Simulation summary

| compound | space group | method | result |
|---|---|---|---|
| InBiSe | P3m1, #156 | PBE+D3(BJ) | unit cell volume 330.9 Å³; number of atoms in the cell 12 |
| Zr3TaSb2As2 | P-6m2, #187 | SevenNet-0 (machine-learned potential) | unit cell volume (Z = 2) 348.3 Å³ |
| Ag8SF6 | R-3, #148 | DFT (PBEsol) | unit cell volume (hexagonal axes, Z = 3) 698.2 Å³; volume per atom 15.52 Å³ |
| CuPbH6 | R-3m | r2SCAN meta-GGA | unit cell volume (hexagonal axes, 24 atoms) 218.8 Å³; volume per atom 9.115 Å³ |
| GaAl2Sb3 | Cmcm | PET-OMat-S (machine-learned potential) | unit cell volume (24 atoms) 695.5 Å³ |
| GaHf4S8 | F-43m, #216 | r2SCAN meta-GGA | unit cell volume (Z = 4) 1126 Å³; volume per atom 21.66 Å³ |
| V2Pd9Al | P4/mmm, #123 | r2SCAN meta-GGA | unit cell volume (12 atoms) 174.2 Å³ |
| LaZnGa | P63/mmc, #194 | r2SCAN meta-GGA | unit cell volume (Z = 2) 140.8 Å³ |
| La2RhAu3Sn4 | P-4m2 | r2SCAN meta-GGA | unit cell volume 238.8 Å³; number of atoms in the cell 10 |
| NbBr4 | C2/m | vdW-DF-cx | unit cell volume (20 atoms) 542.1 Å³ |
| AgNiSbS3 | P212121, #19 | r2SCAN meta-GGA | unit cell volume (24 atoms) 510.7 Å³ |
| xenotime-type ScPO4 | - | PBE+D3 | unit cell volume (24 atoms) 253.4 Å³ |
| Sr2GeO4 | I4/mmm | r2SCAN meta-GGA | unit cell volume (14 atoms) 181.6 Å³; volume per atom 12.97 Å³ |
| HfVCSi | R3m, #160 | r2SCAN meta-GGA | unit cell volume (hexagonal axes) 163.3 Å³; number of formula units Z 3; volume per atom 13.61 Å³ |
| SmMnO3 | Pnma, #62 | r2SCAN meta-GGA | unit cell volume (Z = 4) 234.2 Å³ |
| TaW6Cu | P4/mmm, #123 | HSE12s | unit cell volume 125.6 Å³; number of atoms in the cell 8 |
| RhCo5Ir3 | Imm2 | MACE-MPA-0 (machine-learned potential) | unit cell volume 228.4 Å³; number of atoms in the cell 18; volume per atom 12.69 Å³ |
| WO3 | R3c, #161 | r2SCAN meta-GGA | unit cell volume (hexagonal axes, 24 atoms) 323.5 Å³ |
| TiTaRe4 | F-43m, #216 | SevenNet-0 (machine-learned potential) | unit cell volume (Z = 4) 396.8 Å³ |
| Ag8Al7RhTe16 | I-4, #82 | HSEsol | unit cell volume (64 atoms) 1891 Å³ |
| Mn3Co2NiSi6 | Cmmm, #65 | MACE-MPA-0 (machine-learned potential) | unit cell volume (Z = 2) 317.3 Å³; volume per atom 13.22 Å³ |
| Sr3Ni6As2P4 | Immm, #71 | r2SCAN meta-GGA | unit cell volume (30 atoms) 519.0 Å³ |
| NbMoN2 | Cm, #8 | DFT (PBEsol) | unit cell volume (Z = 6) 244.1 Å³; volume per atom 10.17 Å³ |
| orthorhombic CaH2 | - | rev-vdW-DF2 | unit cell volume (12 atoms) 139.4 Å³ |